We ran r2SCAN+U on O4TcTi (P1, #1) and found that its magnetisation with non-collinear order allowed is 0.00 T and its m_net per magnetic atom (spins free to rotate) is 0.00 Bohr magnetons.
We ran r2SCAN+U on Li4Fe7O12 (C2/m) and found that its magnetisation with non-collinear order allowed is 0.00 T and its m_net per magnetic atom (spins free to rotate) is 0.00 Bohr magnetons.